Computed values

Au2 In1 Sb3 in Imm2
functional: PET-OMat-S (machine-learned potential)
unit cell volume: 347.1 Å³
number of formula units Z: 2

Au1 Cu1 O1 in Cmme
functional: LDA
unit cell volume (12 atoms): 171.9 Å³